First-principles data

Formula	Space group	Functional	Remark	Total magnetic moment per atom [Bohr magnetons per atom]
Ba$_2$MnF$_6$	I4/mmm, No. 139	HSE06	-	0.0
TaO$_2$(ClO$_2$)	P1, No. 1	r2SCAN+rVV10	-	0.0
Pr4MgMn3O12	P-1	r2SCAN	4f moments left out	0.6
RbNaIn$_2$Te$_4$	P4/mcc, No. 124	r2SCAN	-	0.0
AuNO$_3$	I$\bar{4}$2m, No. 121	r2SCAN+rVV10	-	0.0
NiMn(CN)2	R-3m	r2SCAN	-	0.0
AlPaO$_4$	I4$_1$/amd, No. 141	r2SCAN	-	0.0
RbAuBr$_3$	C2/m, No. 12	r2SCAN+rVV10	-	0.0
Sc$_2$Tc$_3$Si	P6$_3$/mmc, No. 194	r2SCAN	-	0.0
AsO$_2$Cl$_3$	Pc, No. 7	r2SCAN+D4	-	0.0
Mn$_3$AsSe$_2$	Immm, No. 71	r2SCAN	the magnetic order is undecided	0.0
Ba$_2$Mn$_2$CuAs$_3$	P6$_3$/mmc, No. 194	r2SCAN	-	0.0
half-Heusler ScPtSb	F-43m	PBE	-	0.0
Sr2Ga2S	R-3m	r2SCAN	-	0.0
NaAlTi$_3$O$_8$	Cm, No. 8	r2SCAN	-	0.0
Ba2NiTeO6	Fm-3m	r2SCAN	-	0.0
ZnSb6O13	R3	r2SCAN	-	0.0
actinium iodide (AcI$_3$)	Cmcm, No. 63	r2SCAN+rVV10	-	0.0
MgBeS$_4$	P2$_1$, No. 4	r2SCAN	-	0.0
Y$_2$RhIn	P4/mmm, No. 123	r2SCAN	-	0.0
HfPt$_3$	R$\bar{3}$m, No. 166	r2SCAN	-	0.0
LiCo2Se2	I4/mmm	r2SCAN	-	0.0
NaZnP$_7$	P1, No. 1	r2SCAN+rVV10	-	0.0
Hf$_5$GaSb$_3$	P6$_3$/mcm, No. 193	PBE	-	0.0